Hf2Rh5Al (space group Pbam, no. 55) was studied in r²SCAN, where its hull distance equals 0.0 meV per atom, its cohesive energy (E_coh) equals 6.45 eV/atom, its N(EF) equals 0.53 per eV per atom, its unenhanced Sommerfeld coefficient γ equals 10.08 mJ/(mol K²), its calculated density equals 12.37 g/cm3 and its formation energy per atom including spin-orbit coupling equals -1.010 eV/atom. SrCoAgP (space group P4/nmm, no. 129) was studied in r²SCAN, where its hull distance equals 69 meV per atom, its cohesive energy (E_coh) equals 3.79 eV/atom, its N(EF) equals 0.44 per eV per atom, its unenhanced Sommerfeld coefficient γ equals 4.16 mJ/(mol K²) and its calculated density equals 5.88 g/cm3. NiRhO4 (space group P2/m, no. 10) was studied in r²SCAN+U, where its hull distance equals 91 meV per atom, its N(EF) equals 0.45 per eV per atom, its unenhanced Sommerfeld coefficient γ equals 6.42 mJ/(mol K²) and its calculated density equals 6.39 g/cm3. La12Co5Ir (space group C2/m, no. 12) was studied in r²SCAN+rVV10, where its hull distance equals 117 meV per atom, its cohesive energy (E_coh) equals 4.66 eV/atom, its N(EF) equals 1.00 per eV per atom, its unenhanced Sommerfeld coefficient γ equals 42.5 mJ/(mol K²), its calculated density equals 6.55 g/cm3 and its formation energy per atom including spin-orbit coupling equals -0.026 eV/atom. YInSi (space group Cmcm, no. 63) was studied in r²SCAN, where its hull distance equals 78 meV per atom, its cohesive energy (E_coh) equals 4.31 eV/atom, its N(EF) equals 0.45 per eV per atom, its unenhanced Sommerfeld coefficient γ equals 3.18 mJ/(mol K²) and its calculated density equals 5.64 g/cm3. MnNi4Sb (space group C2/m, no. 12) was studied in r²SCAN, where its hull distance equals 104 meV per atom, its cohesive energy (E_coh) equals 4.18 eV/atom, its N(EF) equals 0.50 per eV per atom, its unenhanced Sommerfeld coefficient γ equals 7.08 mJ/(mol K²), its calculated density equals 9.14 g/cm3 and its formation energy per atom including spin-orbit coupling equals -0.114 eV/atom. MgPdAuZn (space group Pmmm, no. 47) was studied in r²SCAN, where its hull distance equals 60 meV per atom, its cohesive energy (E_coh) equals 3.22 eV/atom, its N(EF) equals 0.32 per eV per atom, its unenhanced Sommerfeld coefficient γ equals 3.00 mJ/(mol K²), its calculated density equals 10.5 g/cm3 and its formation energy per atom including spin-orbit coupling equals -0.548 eV/atom. Y4Rh7P6 (space group Im-3m) was studied in r²SCAN, where its hull distance equals 96 meV per atom, its cohesive energy (E_coh) equals 5.61 eV/atom, its N(EF) equals 0.40 per eV per atom, its unenhanced Sommerfeld coefficient γ equals 16.1 mJ/(mol K²) and its calculated density equals 7.69 g/cm3. LaRhIrSi2 (space group I-4m2) was studied in r²SCAN, where its hull distance equals 0.0 meV per atom, its cohesive energy (E_coh) equals 6.30 eV/atom, its N(EF) equals 0.37 per eV per atom, its unenhanced Sommerfeld coefficient γ equals 4.40 mJ/(mol K²), its calculated density equals 9.23 g/cm3 and its formation energy per atom including spin-orbit coupling equals -1.128 eV/atom. Within r²SCAN, NiRh2B2 (space group C2/c, no. 15) is found to have a hull distance of 58 meV per atom, a cohesive energy (E_coh) of 5.90 eV/atom, a N(EF) of 0.54 per eV per atom, an unenhanced Sommerfeld coefficient γ of 6.30 mJ/(mol K²) and a calculated density of 9.52 g/cm3. Within r²SCAN+rVV10, Sr8P5Te (space group I-4, no. 82) is found to have a hull distance of 16 meV per atom, a cohesive energy (E_coh) of 3.93 eV/atom, a N(EF) of 0.58 per eV per atom, an unenhanced Sommerfeld coefficient γ of 19.3 mJ/(mol K²), a calculated density of 4.02 g/cm3 and a formation energy per atom including spin-orbit coupling of -1.373 eV/atom. Within r²SCAN, YPt2In (space group P63/mmc, no. 194) is found to have a hull distance of 0.0 meV per atom, a cohesive energy (E_coh) of 5.54 eV/atom, a N(EF) of 0.56 per eV per atom, an unenhanced Sommerfeld coefficient γ of 5.28 mJ/(mol K²), a calculated density of 12.22 g/cm3 and a formation energy per atom including spin-orbit coupling of -1.039 eV/atom. Hf2S3 (space group Cc, no. 9) was studied in r²SCAN, where its hull distance equals 3 meV per atom, its cohesive energy (E_coh) equals 6.08 eV/atom, its N(EF) equals 0.42 per eV per atom, its unenhanced Sommerfeld coefficient γ equals 4.95 mJ/(mol K²), its calculated density equals 7.55 g/cm3 and its formation energy per atom including spin-orbit coupling equals -1.758 eV/atom. Within r²SCAN, TmZnGa (space group P63/mmc, no. 194) is found to have a hull distance of 34 meV per atom, a N(EF) of 0.37 per eV per atom, an unenhanced Sommerfeld coefficient γ of 2.61 mJ/(mol K²) and a calculated density of 8.79 g/cm3. Sr2La3Si7 (space group P-62m, no. 189) was studied in r²SCAN, where its hull distance equals 28 meV per atom, its cohesive energy (E_coh) equals 4.66 eV/atom, its N(EF) equals 0.37 per eV per atom, its unenhanced Sommerfeld coefficient γ equals 10.4 mJ/(mol K²) and its calculated density equals 4.37 g/cm3. Within r²SCAN, La2Pt (space group C2/m, no. 12) is found to have a hull distance of 42 meV per atom, a cohesive energy (E_coh) of 5.39 eV/atom, a N(EF) of 0.86 per eV per atom, an unenhanced Sommerfeld coefficient γ of 6.09 mJ/(mol K²), a calculated density of 8.49 g/cm3 and a formation energy per atom including spin-orbit coupling of -0.857 eV/atom. Nb9Mo7 (space group Pm-3m) was studied in r²SCAN, where its hull distance equals 11 meV per atom, its cohesive energy (E_coh) equals 6.19 eV/atom, its N(EF) equals 0.61 per eV per atom, its unenhanced Sommerfeld coefficient γ equals 22.9 mJ/(mol K²) and its calculated density equals 9.30 g/cm3. CoRh12Ir3 (space group P4/mmm) was studied in r²SCAN, where its hull distance equals 19 meV per atom, its cohesive energy (E_coh) equals 5.71 eV/atom, its N(EF) equals 1.06 per eV per atom, its unenhanced Sommerfeld coefficient γ equals 39.8 mJ/(mol K²), its calculated density equals 14.2 g/cm3 and its formation energy per atom including spin-orbit coupling equals -0.007 eV/atom. Within r²SCAN, Nb2Mo (space group I4/mmm, no. 139) is found to have a hull distance of 0.0 meV per atom, a cohesive energy (E_coh) of 6.26 eV/atom, a N(EF) of 0.85 per eV per atom, an unenhanced Sommerfeld coefficient γ of 6.00 mJ/(mol K²) and a calculated density of 9.11 g/cm3. PaCm2O6 (space group Immm, no. 71) was studied in r²SCAN, where its hull distance equals 0.0 meV per atom, its cohesive energy (E_coh) equals 7.06 eV/atom, its N(EF) equals 0.25 per eV per atom, its unenhanced Sommerfeld coefficient γ equals 0.72 ×10⁻⁴ k_B/K per atom, its calculated density equals 11.31 g/cm3 and its total magnetization equals 13 μB per formula unit. Within r²SCAN+rVV10, Ba2BiSe4 (space group Pbam) is found to have a hull distance of 116 meV per atom, a cohesive energy (E_coh) of 3.99 eV/atom, a N(EF) of 0.66 per eV per atom, an unenhanced Sommerfeld coefficient γ of 10.78 mJ/(mol K²), a calculated density of 5.80 g/cm3 and a formation energy per atom including spin-orbit coupling of -1.409 eV/atom. Within r²SCAN, Pt3AuZn4 (space group P4/mmm, no. 123) is found to have a hull distance of 6 meV per atom, a cohesive energy (E_coh) of 3.82 eV/atom, a N(EF) of 0.24 per eV per atom, an unenhanced Sommerfeld coefficient γ of 4.48 mJ/(mol K²), a calculated density of 14.9 g/cm3 and a formation energy per atom including spin-orbit coupling of -0.504 eV/atom. Sc2Zn16Al (space group R3m, no. 160) was studied in r²SCAN, where its hull distance equals 1 meV per atom, its cohesive energy (E_coh) equals 2.06 eV/atom, its N(EF) equals 0.20 per eV per atom, its unenhanced Sommerfeld coefficient γ equals 8.7 mJ/(mol K²) and its calculated density equals 6.79 g/cm3. V2Co2Pt (space group P4/mbm) was studied in r²SCAN, where its hull distance equals 84 meV per atom, its cohesive energy (E_coh) equals 5.14 eV/atom, its N(EF) equals 0.40 per eV per atom, its unenhanced Sommerfeld coefficient γ equals 4.70 mJ/(mol K²), its calculated density equals 11.26 g/cm3 and its formation energy per atom including spin-orbit coupling equals -0.249 eV/atom. Within r²SCAN, NbPdZn2 (space group P4/mmm, no. 123) is found to have a hull distance of 84 meV per atom, a cohesive energy (E_coh) of 3.68 eV/atom, a N(EF) of 0.39 per eV per atom, an unenhanced Sommerfeld coefficient γ of 3.68 mJ/(mol K²) and a calculated density of 9.18 g/cm3. Within r²SCAN, Sr3Ca7Pt4 (space group C2/m, no. 12) is found to have a hull distance of 97 meV per atom, a cohesive energy (E_coh) of 3.66 eV/atom, a N(EF) of 0.59 per eV per atom, an unenhanced Sommerfeld coefficient γ of 19.5 mJ/(mol K²), a calculated density of 5.21 g/cm3 and a formation energy per atom including spin-orbit coupling of -0.585 eV/atom. Within r²SCAN, Pd6AlSb (space group P4/mmm, no. 123) is found to have a hull distance of 24 meV per atom, a cohesive energy (E_coh) of 4.36 eV/atom, a N(EF) of 0.22 per eV per atom, an unenhanced Sommerfeld coefficient γ of 4.16 mJ/(mol K²), a calculated density of 10.65 g/cm3 and a formation energy per atom including spin-orbit coupling of -0.510 eV/atom. Within r²SCAN, Ni3S4 (space group C2/m) is found to have a hull distance of 82 meV per atom, a cohesive energy (E_coh) of 4.08 eV/atom, a N(EF) of 0.49 per eV per atom, an unenhanced Sommerfeld coefficient γ of 8.05 mJ/(mol K²) and a calculated density of 4.90 g/cm3. When Ni3S4 (cubic, Fd-3m) is measured, the density is 4.77 g/cm³ (298 K). CaLa6Zn5 (space group Cmmm, no. 65) was studied in r²SCAN, where its hull distance equals 45 meV per atom, its cohesive energy (E_coh) equals 2.99 eV/atom, its N(EF) equals 0.85 per eV per atom, its unenhanced Sommerfeld coefficient γ equals 23.9 mJ/(mol K²) and its calculated density equals 5.98 g/cm3. Within r²SCAN, Zr7Sn (space group Fm-3m, no. 225) is found to have a hull distance of 64 meV per atom, a cohesive energy (E_coh) of 5.53 eV/atom, a N(EF) of 1.29 per eV per atom, an unenhanced Sommerfeld coefficient γ of 24.32 mJ/(mol K²), a calculated density of 6.90 g/cm3 and a formation energy per atom including spin-orbit coupling of -0.148 eV/atom. Rh2SnBi (space group Pmc21, no. 26) was studied in r²SCAN, where its hull distance equals 0.0 meV per atom, its cohesive energy (E_coh) equals 4.46 eV/atom, its N(EF) equals 0.21 per eV per atom, its unenhanced Sommerfeld coefficient γ equals 1.96 mJ/(mol K²), its calculated density equals 11.32 g/cm3 and its formation energy per atom including spin-orbit coupling equals -0.307 eV/atom. GeV2S4 (space group C2/m, no. 12) was studied in r²SCAN, where its hull distance equals 92 meV per atom, its cohesive energy (E_coh) equals 4.47 eV/atom, its N(EF) equals 0.14 per eV per atom, its unenhanced Sommerfeld coefficient γ equals 2.24 mJ/(mol K²) and its calculated density equals 3.93 g/cm3.